Simulation summary

Co4NiAgS8 (F-43m, #216); r2SCAN meta-GGA; convex hull distance ΔE_hull: 29 meV atom⁻¹; cohesion energy: 4.03 eV per atom; D(E_F): 0.35 per eV per atom; bare Sommerfeld coefficient: 11.3 mJ/(mol K²); calculated density: 5.02 g/cm³